Calculated properties

When In5P4Sb (Cm) is calculated with Hartree-Fock, the volume of the unit cell is 568.7 Å³, the number of formula units Z is 2 and the volume per atom is 28.43 Å³.
We ran r²SCAN+rVV10 on mascagnite (ammonium sulfate) and found that its volume of the unit cell (60 atoms) is 483.0 Å³.
When LiCdPSe₄ (I-4) is calculated with r2SCAN, the volume of the unit cell is 380.9 Å³ and the number of formula units Z is 2.
When Zn2TeSe (P-4m2) is calculated with r2SCAN, the volume of the unit cell is 102.3 Å³ and the number of formula units Z is 1.
We ran PBE on ruthenium monoboride (RuB) (P-6m2) and found that its volume of the unit cell is 20.34 Å³ and its number of formula units Z is 1.
We ran GFN1-xTB (tight binding) on PtNi₃Si₄ (Pm) (remark: doubtful: it relaxed to a cell whose proportions differ from the given one's by over 8%) and found that its volume of the unit cell (Z = 1) is 116.3 Å³ and its volume per atom is 14.54 Å³.
We ran r2SCAN on HgCd2ZnO4 (Pmn21) and found that its volume of the unit cell is 245.1 Å³ and its number of atoms in the cell is 16.
We ran SevenNet-0 (machine-learned potential) on Li4LaSb3O8 (I4mm) and found that its volume of the unit cell is 443.0 Å³ and its number of formula units Z is 2.
When SnCSi₆ (Pmm2) is calculated with r2SCAN, the volume of the unit cell (8 atoms) is 148.3 Å³.
We ran rVV10 on SnF₂Br₂ (Cmmm) and found that its volume of the unit cell is 281.9 Å³ and its number of formula units Z is 2.
We ran OFR2 on Hf₃Ru₂Ga (P4/mmm) and found that its volume of the unit cell (Z = 1) is 101.7 Å³.
When LaCoC₂ (Amm2) is calculated with r2SCAN, the volume of the unit cell (Z = 2) is 108.9 Å³.
When beryllium silicon nitride (BeSiN₂) (P4₁2₁2) is calculated with r2SCAN, the volume of the unit cell (16 atoms) is 138.4 Å³ and the volume per atom is 8.650 Å³.
When K₃InV₂O₈ (P-3m1) is calculated with r2SCAN, the volume of the unit cell is 216.4 Å³ and the number of atoms in the cell is 14.
We ran SCAN on YTiNb2Ge2 (P4mm) and found that its volume of the unit cell (6 atoms) is 114.9 Å³.
We ran rev-vdW-DF2 on Sb₄Se₄TeS (C2/m) and found that its volume of the unit cell is 550.2 Å³, its number of formula units Z is 2 and its volume per atom is 27.51 Å³.
We ran BEEF-vdW on M'-yttrium tantalate (P2/c) and found that its volume of the unit cell is 152.4 Å³, its number of formula units Z is 2 and its volume per atom is 12.70 Å³.
When Sc₄PdAl₁₂ (Im-3m) is calculated with r2SCAN, the volume of the unit cell is 587.9 Å³ and the number of atoms in the cell is 34.
When LaOsIrB₂ (Fdd2) is calculated with r2SCAN, the volume of the unit cell is 614.8 Å³ and the number of atoms in the cell is 40.
When FeCo₄Ni (P3m1) is calculated with optB88-vdW, the volume of the unit cell is 65.23 Å³, the number of atoms in the cell is 6 and the volume per atom is 10.87 Å³.
We ran PBE on CaUIr₂ (R-3m) and found that its volume of the unit cell (hexagonal axes) is 267.0 Å³ and its number of atoms in the cell is 12.
When GeBiInTe4 (I-4m2) is calculated with PBE, the volume of the unit cell is 463.8 Å³, the number of atoms in the cell is 14 and the volume per atom is 33.13 Å³.
When Ti₂CuAl₅ (Cmmm) is calculated with PET-MAD-S 1.6 (machine-learned potential), the volume of the unit cell (16 atoms) is 237.0 Å³.
When W₂Si₃C₅ (R3m) is calculated with PET-OMAD-S (machine-learned potential), the volume of the unit cell (hexagonal axes) is 337.3 Å³, the number of atoms in the cell is 30 and the volume per atom is 11.24 Å³.
When RbKH2S2O6 (P1) is calculated with PET-OMAD-S (machine-learned potential), the volume of the unit cell is 172.3 Å³, the number of formula units Z is 1 and the volume per atom is 14.36 Å³.
We ran r2SCAN on OsCuAl2 (Cmme) and found that its volume of the unit cell is 213.0 Å³, its number of formula units Z is 4 and its volume per atom is 13.31 Å³.
We ran CHGNet 0.3.0 (machine-learned potential) on CrSnF₆ (R-3) and found that its volume of the unit cell (hexagonal axes, Z = 3) is 347.0 Å³.
We ran HSE06 on BaIn2As2 (P63/mmc) and found that its volume of the unit cell is 302.8 Å³, its number of formula units Z is 2 and its volume per atom is 30.28 Å³.
When SrSc₇As₄S₄ (R-3m) is calculated with r2SCAN, the volume of the unit cell (hexagonal axes) is 967.7 Å³ and the number of formula units Z is 3.
We ran PBEsol on AlBP₂ (P3m1) and found that its volume of the unit cell (12 atoms) is 189.2 Å³.
When LuPtSn (P-62m) is calculated with PET-MAD-S 1.6 (machine-learned potential), the volume of the unit cell is 186.4 Å³ and the number of atoms in the cell is 9.
We ran PBEsol on SbInSe₃ (R3c) and found that its volume of the unit cell (hexagonal axes, Z = 6) is 824.7 Å³.